Simulation summary

We ran HSE06 on IrCaO4 (Pc) and found that its hole mass in the heaviest direction is 27 m_e, its hole density of states mass is 8.1 m_e and its effective density of valence states at 300 K is 5.8e+20 per cm³.